Calculated properties

| Crystal | Space group | Theory | Remark | Result |
|---|---|---|---|---|
| C₅H₁₃N₃O₅ | P2₁ | r²SCAN+rVV10 | - | elastic constant C46 0.8 GPa |
| TaCrRh₆ | P4/mmm | r2SCAN | - | elastic constant C11 484 GPa; elastic constant C12 104 GPa; elastic constant C13 188 GPa; elastic constant C33 397 GPa; elastic constant C44 188 GPa; elastic constant C66 110 GPa |
| ZrRuIrZn | Pmmm | r2SCAN | - | elastic constant C11 258 GPa; elastic constant C12 174 GPa; elastic constant C13 201 GPa; elastic constant C22 281 GPa; elastic constant C23 140 GPa; elastic constant C33 291 GPa |
| BaAu₂GeSe₃S | P1 | r²SCAN+rVV10 | - | elastic constant C24 -2.2 GPa; elastic constant C25 -0.2 GPa; elastic constant C26 0.5 GPa; elastic constant C34 -2.1 GPa; elastic constant C35 -0.3 GPa; elastic constant C36 -1.8 GPa |
| C₂H₂Cl₂Cu₂N₃ | Pnna | r²SCAN+rVV10 | - | elastic constant C44 8.8 GPa; elastic constant C55 5.8 GPa; elastic constant C66 1.9 GPa |
| La2Ge3Si | Imm2 | r2SCAN | - | elastic constant C44 11.2 GPa; elastic constant C55 17.2 GPa; elastic constant C66 42.3 GPa |
| LaY2Au2 | P4/mbm | r2SCAN | elastically unstable | elastic constant C11 69.1 GPa; elastic constant C12 90.6 GPa; elastic constant C13 55.2 GPa; elastic constant C33 83.8 GPa; elastic constant C44 23.4 GPa; elastic constant C66 20.1 GPa |
| C₁₂H₁₆Cu₃N₁₆O₂ | C2/m | r²SCAN+rVV10 | - | elastic constant C46 1.7 GPa |
| Sr₂RhAl | R3m | r²SCAN+rVV10 | - | elastic constant C11 62.2 GPa; elastic constant C12 38.2 GPa; elastic constant C13 11.9 GPa; elastic constant C33 35.8 GPa; elastic constant C44 4.9 GPa; elastic constant C14 1.9 GPa |
| RbBrF2 | R-3m | r2SCAN | elastically unstable | elastic constant C11 23.6 GPa; elastic constant C12 12.9 GPa; elastic constant C13 13.7 GPa; elastic constant C33 19.8 GPa; elastic constant C44 -1.1 GPa; elastic constant C14 0.3 GPa |
| LaYO₂Te | I4mm | r2SCAN | - | elastic constant C11 173 GPa; elastic constant C12 41.7 GPa; elastic constant C13 41.5 GPa; elastic constant C33 121 GPa; elastic constant C44 14.6 GPa; elastic constant C66 57.0 GPa |
| Cs₂Se₅ | P2₁2₁2₁ | r²SCAN+rVV10 | - | elastic constant C44 3.9 GPa; elastic constant C55 5.4 GPa; elastic constant C66 6.7 GPa |
| CrPt₅ | Cmmm | r2SCAN | - | elastic constant C44 78.8 GPa; elastic constant C55 101 GPa; elastic constant C66 100 GPa |
| TiPt₅Al | P4/mmm | r2SCAN | - | elastic constant C11 339 GPa; elastic constant C12 174 GPa; elastic constant C13 162 GPa; elastic constant C33 288 GPa; elastic constant C44 117 GPa; elastic constant C66 137 GPa |
| Sc₄Co₃Au | P4/mmm | r2SCAN | - | elastic constant C11 180 GPa; elastic constant C12 60.6 GPa; elastic constant C13 68.7 GPa; elastic constant C33 182 GPa; elastic constant C44 64.0 GPa; elastic constant C66 59.2 GPa |
| Y₂Ir₂Ga | C2/c | r2SCAN | - | elastic constant C11 195 GPa; elastic constant C12 89.7 GPa; elastic constant C13 99.0 GPa; elastic constant C22 174 GPa; elastic constant C23 88.9 GPa; elastic constant C33 172 GPa |
| Mg₂ZnBN₃ | P6₃/mmc | r2SCAN | - | elastic constant C11 193 GPa; elastic constant C12 95.5 GPa; elastic constant C13 59.2 GPa; elastic constant C33 261 GPa; elastic constant C44 27.4 GPa |
| SbO2 | Pna21 | r2SCAN | - | elastic constant C11 211 GPa; elastic constant C12 71.8 GPa; elastic constant C13 37.9 GPa; elastic constant C22 178 GPa; elastic constant C23 59.9 GPa; elastic constant C33 233 GPa |
| Sc₃Ni₄Ge₂Si₂ | Immm | r2SCAN | - | elastic constant C11 261 GPa; elastic constant C12 90.1 GPa; elastic constant C13 81.4 GPa; elastic constant C22 288 GPa; elastic constant C23 65.2 GPa; elastic constant C33 281 GPa |
| Sr₁₃Mg₂ | P1̄ | r2SCAN | - | elastic constant C44 12.7 GPa; elastic constant C55 9.0 GPa; elastic constant C66 8.5 GPa; elastic constant C14 -0.5 GPa; elastic constant C15 4.9 GPa; elastic constant C16 -1.2 GPa |
| AlRuF₆ | R3̄ | r2SCAN | - | elastic constant C15 -15.8 GPa |
| YMgPdCu | F4̄3m | r2SCAN | - | elastic constant C11 117 GPa; elastic constant C12 68.6 GPa; elastic constant C44 16.6 GPa |
| Cr₃P | I4̄ | r2SCAN | - | elastic constant C16 18.8 GPa |
| La₅YSe₆ | C2/m | r²SCAN+rVV10 | - | elastic constant C11 122 GPa; elastic constant C12 43.7 GPa; elastic constant C13 66.0 GPa; elastic constant C22 123 GPa; elastic constant C23 66.1 GPa; elastic constant C33 99.2 GPa |